1. RuCu₄Ag₄ (I4/mmm): PET-OMat-S (machine-learned potential) volume of the conventional unit cell 266.5 Å³, number of formula units Z 2
2. SrMg2PAs (P3m1): DFT-PBEsol volume of the conventional unit cell 118.4 Å³, number of formula units Z 1
3. IrPt₂Al₃ (Cmmm): optB86b-vdW volume of the conventional unit cell (Z = 2) 171.3 Å³
4. RbGeO₆I (P312): MS0 volume of the conventional unit cell 141.8 Å³, number of atoms in the cell 9, volume per atom 15.75 Å³
5. SrZnO2 (P3121): vdW-DF-cx volume of the conventional unit cell 183.1 Å³, number of formula units Z 3, volume per atom 15.26 Å³
6. ScNbFe4 (F-43m): DFT-PBE volume of the conventional unit cell (Z = 4) 326.4 Å³
7. CdIn2GeO6 (P-6m2): DFT-PBE volume of the conventional unit cell (Z = 1) 137.3 Å³, volume per atom 13.73 Å³
8. ordered Cd₀.₅Hg₀.₂₅Zn₀.₂₅S (P-4m2): DFT-PBEsol volume of the conventional unit cell (8 atoms) 187.0 Å³
9. ZrTaSi2 (Pmc21): PET-MAD-S 1.6 (machine-learned potential) volume of the conventional unit cell 129.3 Å³, number of atoms in the cell 8
10. KNa2PO4 (I-42m): DFT (r2SCAN) volume of the conventional unit cell 221.3 Å³, number of formula units Z 2
11. Gd₃ScN (Pm-3m): MACE-MPA-0 (machine-learned potential) volume of the conventional unit cell 120.2 Å³, number of atoms in the cell 5
12. Na₂ZrAl₅Si₂ (I4/mmm): r2SCAN+rVV10 volume of the conventional unit cell 383.2 Å³, number of formula units Z 2
13. KPbRhO₄ (Imma): DFT (r2SCAN) volume of the conventional unit cell (28 atoms) 420.6 Å³
14. LaCu₂As₂ (Fmmm): DFT (r2SCAN) volume of the conventional unit cell (20 atoms) 374.2 Å³
15. Nb₂TiMo (F-43m): SCAN volume of the conventional unit cell 270.5 Å³, number of formula units Z 4
16. BaMn₂In₂ (I4/mmm): DFT (r2SCAN) volume of the conventional unit cell 272.7 Å³, number of atoms in the cell 10
17. Mg₄GeSe₂S₃ (Cm): hybrid DFT (HSE06) volume of the conventional unit cell (Z = 2) 384.1 Å³
18. Sr₄Ir₂Zn₃ (C2/m): DFT (r2SCAN) volume of the conventional unit cell 482.9 Å³, number of atoms in the cell 18
19. HfMnGe (P-62m): PET-OMat-S (machine-learned potential) volume of the conventional unit cell 143.3 Å³, number of atoms in the cell 9
20. half-Heusler MnRhSb: hybrid DFT (HSE06) volume of the conventional unit cell (Z = 4) 230.0 Å³
21. Al₄AsSe₃ (I4/mmm): DFT (r2SCAN) volume of the conventional unit cell 311.5 Å³, number of atoms in the cell 16
22. AgInTeS (I2₁2₁2₁): PET-MAD-S 1.6+D3(BJ) (machine-learned potential) volume of the conventional unit cell (Z = 4) 451.8 Å³
23. ZrSi2-type TiGe₂: DFT (r2SCAN) volume of the conventional unit cell 192.8 Å³, number of atoms in the cell 12, volume per atom 16.07 Å³
24. Gd₃CuO₆ (P-1): r2SCAN+U+rVV10 volume of the conventional unit cell 132.1 Å³, number of atoms in the cell 10